Calculated properties

Compound  Symmetry  Functional  Result
HfTi4Ta  C2/m, monoclinic  r²SCAN + SOC  magnetic anisotropy constant 2.17 MJ/m³; magnetic anisotropy energy 0.38 meV per magnetic atom
Ta2WFe  P4/mmm  r²SCAN + SOC  magnetic anisotropy constant 6.91 MJ/m³; magnetic anisotropy energy 2.7 meV per magnetic atom; magnetic anisotropy field 85 T; magnetic hardness parameter 14.42; bound on the energy product 8 kJ/m³; spin magnetisation 0.20 T